Computed values

Q: What does SCAN+rVV10 give for neutral I on the Na site in NaICl2 (#166) (vs. pure elements, 28 atoms/cell) (remark: doubtful: it includes the strain energy of another functional's geometry)?
A: The E_f is 4.59 eV.

Task: estimate the GGA-PBEsol result for SmCo2In intermetallic (#51).
Answer: ρ_a(300 K) 160 μΩ-cm and electrical resistivity along the c axis at 300 K 280 μΩ-cm

Task: estimate the r²SCAN+rVV10 shifted to the HSE06 gap result for Cs2TiTeS2 (#63).
Answer: long-wavelength limit of the optical refractive index n_∞ 2.38, high-frequency dielectric constant ε_∞ 5.65, refractive index n (λ = 589 nm) 2.88, birefringence Δn at long wavelengths 0.272, Δn(589 nm) 0.882 and direct absorption edge (α = 1 μm⁻¹) 2.19 eV

Task: estimate the r²SCAN+rVV10 result for BeS(110) covered by ZnSb2O6(101).
Answer: ideal work of separation (W_sep) 1.26 J/m2, d_min (film–substrate) 1.58 Å and dipole-induced potential shift at the interface -0.01 eV

Task: estimate the DD-r²SCANH with spin-orbit coupling result for Cu2B2Se3S (C2).
Answer: computed energy band gap 2.36 eV

Task: estimate the HSE result for ZrS2 (P63mc).
Answer: computed monolayer bandgap E_g 2.03 eV

Task: estimate the r²SCAN+rVV10 result for C14H16N2O8Zn (#2).
Answer: shortest H–O distance 0.98 Å, shortest H–C distance 1.08 Å, shortest C–O distance 1.25 Å, shortest N–O distance 1.32 Å, smallest carbon–carbon separation d_min 1.37 Å and shortest Zn–O distance 2.03 Å

Q: What does HSE give for MnPtO3 (manganese platinum oxide) (#148)?
A: The net magnetic moment μ is 0.00 Bohr magnetons per atom.

Task: estimate the r²SCAN+rVV10 with HSE06 band edges result for Sn(100) on Y2SiO5(001) (X2 oxyorthosilicate structure).
Answer: n-type Schottky barrier 3.26 eV

Q: What does r²SCAN+U give for Sr2CoPdO6 (P-1)?
A: The elastic constant C11 is 194 GPa, the elastic constant C12 is 81.9 GPa, the elastic constant C13 is 75.6 GPa, the elastic constant C22 is 167 GPa, the elastic constant C23 is 86.1 GPa and the elastic constant C33 is 242 GPa.

Task: estimate the GGA-PBEsol result for K2VCl3F (#71) (spin-paired calculation).
Answer: V/N 21.3 Å³/atom

Task: estimate the vdW-DF3-opt2 result for Hf3B4 (Immm).
Answer: enthalpy of formation -0.87 eV/atom

Task: estimate the r²SCAN result for Cs2Cu5Se4 (Cmcm).
Answer: DOS(E_F) 0.37 per eV per atom

Q: What does HSE give for the Cs4B9S9 (001) surface (#2) (outermost layer Cs, subsurface S, from the bulk band edges)?
A: The surface electron affinity χ is 0.43 eV.

Task: estimate the r²SCAN + SOC result for RhSi (rhodium silicide) (#14) (remark: The undoped crystal's own electrons and holes change the coefficient by 10 μV/K or more up to 10²⁰ per cm³ at 300 K, up to 10²¹ at 600 K and up to 10²¹ at 900 K, and the second set's often at heavier doping and lower temperature too. Those values, of which some even have their sign reversed, hang on the overlap, and on giving electrons and holes the same relaxation time. HSE06 gives these bands no gap).
Answer: thermoelectric power of the undoped crystal at 300 K with density-of-states scattering 7 μV/K, thermoelectric power of the undoped crystal at 600 K with density-of-states scattering 19 μV/K and thermoelectric power of the undoped crystal at 900 K with density-of-states scattering 21 μV/K

Task: estimate the r²SCAN result for NaSrPaZrO6 (#4).
Answer: self-trapping energy of the electron polaron 0.96 eV, self-trapped electron level depth 1.90 eV and self-trapping energy of a metal- or metalloid-centered electron polaron 0.96 eV

Task: estimate the r²SCAN+U+rVV10 result for V6O5F19 (#8).
Answer: mass per unit volume 3.48 g/cm³

Task: estimate the r²SCAN result for CaNi4Ge2 (calcium nickel germanide) (#140).
Answer: V/N 14.1 Å³/atom

Task: estimate the r²SCAN+rVV10 with HSE06 band edges result for K on the Mg site in K2Mg2AsP (#99) (remark: further charges may be stable).
Answer: N_unpaired (q = 0) 1 and N_unpaired (q = -1) 0.00

Q: What does r²SCAN give for LuVO4 (lutetium orthovanadate) (#63)?
A: The elastic constant C11 is 198 GPa, the elastic constant C12 is 56.7 GPa, the elastic constant C13 is 79.0 GPa, the elastic constant C22 is 88.8 GPa, the elastic constant C23 is 40.3 GPa and the elastic constant C33 is 153 GPa.

Task: estimate the r²SCAN+rVV10 result for BaGaBi2 intermetallic (#123).
Answer: ε_2^inter(0.5 eV) 58, ε_2^inter(0.75 eV) 56, ε_2^inter(1 eV) 33, ε_2^inter(1.25 eV) 29, ε_2^inter(1.5 eV) 29 and ε_2^inter(2 eV) 19

Task: estimate the r²SCAN result for La2Ni3Si5 (lanthanum nickel silicide) (#72).
Answer: zz component of the La electric-field-gradient tensor in its principal axis system 4.53 ×10²¹ V/m², η of the EFG at La 0.54, La quadrupolar coupling constant C_Q (absolute value) 22.5 MHz and highest La NQR frequency 4.68 MHz

Task: estimate the r²SCAN result for La2MgPd3As4 (P-4m2).
Answer: ε_2^inter(3 eV) 14 and ε_2^inter(5 eV) 7.4

Task: estimate the r²SCAN+rVV10 result for AuGeTe4 (C2/m).
Answer: C_abs/V of a small sphere in water (400–700 nm) 13 μm²/μm³ and C_abs/V of a small sphere in water (700–1350 nm) 1.7 μm²/μm³

Task: estimate the PBEsol+SOC result for BaCo2Ge (barium cobalt germanide) (#194) (external pressure of 6 GPa).
Answer: DOS within ~0.2 eV of E_F 1.237 states/eV per atom, maximum local spin moment 0.633 μ_B and max. abs. orbital moment on a single atom 0.029 μ_B

Task: estimate the r²SCAN result for CoNiZn2 intermetallic (#123).
Answer: shortest Co–Zn distance 2.48 Å and shortest Ni–Zn distance 2.48 Å

Task: estimate the r²SCAN+D4 result for SrGa4O7 (strontium gallium oxide) (#15) (remark: doubtful: it includes the strain energy of another functional's geometry).
Answer: enthalpy of formation -2.33 eV/atom

Q: What does r²SCAN give for Pd5Cu3 intermetallic (#69)?
A: The V/N is 13.8 Å³/atom.

Task: estimate the SevenNet-l3i5 (machine-learned potential) result for AlScN2 (C2/m) (+3% biaxial strain in the (100) plane).
Answer: V/N 10.6 Å³/atom

Task: estimate the r²SCAN result for Zr3RhPt2ZnAl2 (#38).
Answer: reflectivity (450 nm) 48 %, reflectivity (550 nm) 56 %, reflectivity (633 nm) 56 % and reflectivity (650 nm) 55 %

Task: estimate the r²SCAN result for Mn2RhAuN (manganese rhodium gold nitride) (#123).
Answer: Mn 3d orbital occupancy per atom 5.4, manganese 3d band centre (filled states only, Fermi level at zero) -3.18 eV, Rh 4d orbital occupancy per atom 8.2, rhodium 4d band centre (filled states only, Fermi level at zero) -2.37 eV, Au 5d orbital occupancy per atom 9.7 and gold 5d band centre (filled states only, Fermi level at zero) -4.81 eV

In experiments on TiFe (Pm-3m), the density is 6.5 g/cm³ (CsCl type).
Task: estimate the r²SCAN result for CsCl-type TiFe.
Answer: mass per unit volume 6.79 g/cm³, energy relative to competing phases -49 meV/atom, cohesive energy 4.90 eV/atom and density of states at the Fermi level 0.19 per eV per atom